Q: What does HSE06 hybrid DFT give for the (010) facet of Ba2CoN2 (barium cobalt nitride) (C2/m, monoclinic) (11.2 Å film) (remark: doubtful: it includes the strain energy of another functional's geometry)?
A: The surface formation energy is 0.36 J/m².

Q: What does r²SCAN+rVV10 give for the sulvanite-type Cu3TaSe4 (311) surface (remark: may be polar)?
A: The surface formation energy is 0.79 J/m².

Task: estimate the OFR2 result for the (110) facet of Ti-Rh-Co-Zn compound TiRhCoZn (F-43m, cubic) (8.3 Å film) (remark: doubtful: it includes the strain energy of another functional's geometry).
Answer: surface formation energy 2.29 J/m²

Q: What does r2SCAN meta-GGA give for the (101) surface of Nb2VCrAs4 (P2/m)?
A: The surface formation energy is 1.26 J/m².